DFT results

Calculations on Tl₃SeCl in C2/m, no. 12 with r2SCAN+rVV10 yield an average distance from the Se site to its 6 nearest neighbors of 3.038 Å.